| Formula | Symmetry | Case | Method | Result |
|---|---|---|---|---|
| D019 MoRh3 | - | - | G0W0 from r2SCAN | hot-electron lifetime at 2 eV (G0W0) 5.1 fs; mean free path for inelastic scattering of 2 eV electrons at the G0W0 level 2.1 nm; mean free path for inelastic scattering of 5 eV electrons at the G0W0 level 1.6 nm; inelastic lifetime τ of 2 eV holes in the G0W0 approximation 6.3 fs; inelastic scattering length of holes at 2 eV in the G0W0 approximation 2.0 nm |
| Zn5Ga4Al | P4/mmm | start: r²SCAN | G0W0 from r2SCAN | hot-electron lifetime at 2 eV (G0W0) 16.6 fs; mean free path for inelastic scattering of 2 eV electrons at the G0W0 level 24.4 nm; inelastic lifetime τ of 2 eV holes in the G0W0 approximation 10.2 fs; inelastic scattering length of holes at 2 eV in the G0W0 approximation 13.5 nm; mean free path for inelastic scattering of 5 eV electrons at the G0W0 level 5.3 nm |
| SnBi3 | Im-3m | - | G0W0 from r2SCAN | hot-electron lifetime at 2 eV (G0W0) 9.1 fs; mean free path for inelastic scattering of 2 eV electrons at the G0W0 level 15.1 nm; mean free path for inelastic scattering of 5 eV electrons at the G0W0 level 2.9 nm; inelastic lifetime τ of 2 eV holes in the G0W0 approximation 6.5 fs; inelastic scattering length of holes at 2 eV in the G0W0 approximation 7.0 nm |
| Sc2CoAl8 | P4/mmm | - | G0W0 from r2SCAN | hot-electron lifetime at 2 eV (G0W0) 9.7 fs; mean free path for inelastic scattering of 2 eV electrons at the G0W0 level 3.6 nm; mean free path for inelastic scattering of 5 eV electrons at the G0W0 level 0.8 nm; inelastic lifetime τ of 2 eV holes in the G0W0 approximation 6.8 fs; inelastic scattering length of holes at 2 eV in the G0W0 approximation 2.2 nm |